Computed values

Crystal; Symmetry; Case; Method; Remark; Result
monoclinic In2CrZr2Se6; C2/m, No. 12; -; r²SCAN+rVV10; -; net moment 0.00 μB/atom
monoclinic Sr2P6O17; P2_1, No. 4; strontium vacancy, Wyckoff site 2a, x = 0.19, y = 0, z = 0.38; HSE; further charges may be stable; "transition level above valence band (0/-2) 1.71 eV; transition level below conduction band (0/-2) 5.77 eV"